| Compound | Space group | Functional | Result |
|---|---|---|---|
| CaBe3Zn | I4mm | r²SCAN | total magnetic moment 0.00 μB/formula unit |
| cubic Fe3CuN | No. 221 | r²SCAN | magnetic moment 7.98 μB per formula unit |